We ran r2SCAN on a nearest-neighbor C(O)–F(i) pair in monoclinic ZrO2 (remark: C_O–F_i can rearrange into a lower defect; F_i can rearrange into a lower defect) and found that its E_b (> 0 is attractive) for (C(O)–F(i)) (q = -3) formed from C(O) (q = -2) + F(i) (q = -1) is -0.15 eV.

We ran HSE06 + SOC on conduction-band electrons in Rb3ScO6H6 in R-3c and found that its thermoelectric power at 600 K and a carrier density of 1e+18 cm⁻³ is -497 μV/K, its thermoelectric power at 600 K and a carrier density of 1e+19 cm⁻³ is -302 μV/K and its thermoelectric power at 600 K and a carrier density of 1e+20 cm⁻³ is -127 μV/K.

When CuH4P2O4 in P21/c is calculated with r2SCAN+rVV10, the occupation n_3d per Cu atom is 9.2, the centroid of the occupied Cu 3d PDOS (E_VBM = 0) is -1.67 eV, the occupation n_1s per H atom is 1.0, the centroid of the occupied H 1s PDOS (E_VBM = 0) is -4.91 eV, the occupation n_3p per P atom is 1.9 and the centroid of the occupied P 3p PDOS (E_VBM = 0) is -5.76 eV.

When Au8Sr3 in Immm is calculated with r2SCAN, the interband part of Im ε(ω) at a photon energy of 3 eV is 7.1 and the interband part of Im ε(ω) at a photon energy of 5 eV is 4.9.

We ran r2SCAN on CuPd12La4 in Im-3m and found that its bare conduction-electron plasma energy E_p is 3.69 eV, its lowest-energy plasmon is 9.88 eV, its solar absorptance at zero transmittance is 52 %, its T_vis of a 10 nm film is 22 % and its average imaginary part of the interband relative permittivity (800–2500 nm) is 12.

When a Va(Ba) center in GaBa2GeN in P21/m (site 2e, (x, y, z) = (0.19, 0.25, 0.38), μ limit with the lowest defect E_form) is calculated with r2SCAN+rVV10 with HSE06 band edges, the charge-state +2 formation energy (E_F at the VB maximum) is 3.45 eV, the charge-state 0 formation energy (E_F at the VB maximum) is 3.08 eV, the charge-state -1 formation energy (E_F at the VB maximum) is 3.08 eV and the charge-state -2 formation energy (E_F at the VB maximum) is 3.10 eV.

When Al3O3(PO4) in R3m is calculated with r2SCAN, the maximum Pockels coefficient r_max is 1.31 pm/V, the maximum n³r is 6.07 pm/V and the maximum n³r/ε with ε along the applied field is 0.86 pm/V.

When RhCuRu4Ti6 in I4/mmm is calculated with vdW-DF-C09 (remark: doubtful: it includes the strain energy of another functional's geometry), the ΔH_f is -0.67 eV/atom.

We ran r2SCAN+U on a Fe4BaO7(10-11) slab in P63/m (top layer O, then O and Fe, from the bulk band edges) and found that its surface electron affinity (EA) is 3.08 eV.

We ran HSE06 on Mn3MgO4 in P-43m and found that its computed smallest direct band-gap energy E_g,dir is 2.32 eV, its density is 4.10 g/cm^3 and its formation energy ΔE_cp relative to the most competing phases is 38 meV/atom.

We ran HSE06 on GaScMgCl6 in P-31c and found that its computed smallest direct band-gap energy E_g,dir is 3.94 eV and its computed E_gap with SO coupling is 3.78 eV.

When PaTlRbCl6 in P-31c is calculated with r2SCAN+rVV10, the net spin moment is 0.11 μ_B/atom.